According to r²SCAN+rVV10, NH4AsO2 (P21/c) has a volume of the unit cell (32 atoms) of 295.0 Å³.

At the DFT-PBEsol level, FeNiB2 (P2/c, no. 13) shows a unit cell volume (16 atoms) of 123.9 Å³.

According to PET-OMAD-S (machine-learned potential), Ca2Ir4ZnSn3 (P-4m2, no. 115) has a conventional cell volume of 201.3 Å³ and a number of atoms in the cell of 10.

At the DFT-r2SCAN level, LaCuN3 (R-3m, no. 166) shows a volume of the conventional unit cell (hexagonal axes) of 176.2 Å³ and a number of formula units Z of 3.